formula  space group  method  remark  result
Co4Ni5Ge  Cmmm  r²SCAN  -  volume of the unit cell (20 atoms) 216.8 Å³
MgCdZnS3  Cmc21  SevenNet-l3i5 (machine-learned potential)  -  unit cell volume 554.7 Å³; number of formula units Z 4; volume per atom 23.11 Å³
Se1 Si1 Zr1  P4/nmm  GGA-PBEsol  -  volume of the conventional unit cell 107.9 Å³; number of atoms in the cell 6
cesium manganese telluride (Cs3Mn4Te6)  F222  GGA-PBE  -  unit cell volume (52 atoms) 1873 Å³
Ge3 Sb4  P31c  PET-MAD-S 1.6 (machine-learned potential)  -  volume of the unit cell (Z = 4) 879.2 Å³; volume per atom 31.40 Å³
MgRhZn2  Fm-3m  r²SCAN  -  unit cell volume 230.4 Å³; number of formula units Z 4
L12 CrPd3  Pm-3m  HSE  doubtful  unit cell volume (Z = 1) 59.86 Å³
gold bismuth selenide (AuBiSe2)  P3m1  revPBE+D3(BJ)  -  unit cell volume 109.9 Å³; number of formula units Z 1; volume per atom 27.48 Å³